Simulation summary

DFT (r2SCAN) gives NiSb2/4H-SiC(0001) an interface energy of 1.77 J/m².
DFT (r2SCAN) predicts that TiSi/GaP(110) has an interface energy of 1.15 J/m².
DFT (r2SCAN) gives IrSi on Si(001), with segregated H an interface energy of 1.23 J/m².
DFT (r2SCAN) predicts that Ni3B/AlGaSb2(001) has an interface energy of 0.72 J/m².
DFT (r2SCAN) gives CaSn3/Si(110) an interface energy of 0.72 J/m².
DFT (r2SCAN) gives Ir2Si/Si(111), with segregated B an interface energy of 0.04 J/m².
DFT (r2SCAN) gives RuAl/c-BN(110) an interface energy of 3.67 J/m².
DFT (r2SCAN) gives WC/4H-SiC(0001) an interface energy of 3.01 J/m².